r²SCAN+rVV10 gives Ga7 In1 Li8 Te16 (space group P1, No. 1) a formation energy from the elements of -0.71 eV per atom.
r2SCAN predicts that Ti3GaC (space group P2/m) has a formation energy from the elements of -0.65 eV per atom.
r2SCAN predicts that the Au1 N1 Ni3(011) surface (space group Cmcm, No. 63) (no spin) has a workfunction of 4.75 eV.
r²SCAN+D3(BJ) predicts that CH6F6N3As (space group R-3m) has a V/N of 9.4 A^3/atom.
r²SCAN+U predicts that ZnCoSi2O6 (space group Pbca) has a convex hull distance ΔE_hull of 25 meV/atom and a mass per unit volume of 4.32 g/cm3.
PBEsol gives Ge2 La1 Mn1 Pt1 (space group I-4m2, No. 119) (-3% biaxial strain in the (001) plane) a net magnetic moment μ of 0.00 μB/atom.
r2SCAN gives Cu2Se3S (space group Pm) an average interband dielectric loss factor ε″ over the 800–2500 nm band of 11.
r2SCAN predicts that Zr6PtBi (space group Pm-3) has a zirconium 4d density of states at the Fermi energy per eV per zirconium atom of 0.60, a platinum 5d density of states at the Fermi energy per eV per platinum atom of 0.11, a bismuth 6s density of states at the Fermi energy per eV per bismuth atom of 0.022 and a bismuth 6p density of states at the Fermi energy per eV per bismuth atom of 0.12.